Simulation summary

formula  symmetry  system  theory  calculated band gap with spin-orbit coupling [eV]  calculated least direct gap [eV]  calculated gap bowing [eV]  bowing with spin-orbit coupling [eV]
GaSbP (P fraction 0.889)  F-43m, No. 216  random substitutional alloy  hybrid DFT (HSE06)  1.93  2.42  1.50  1.77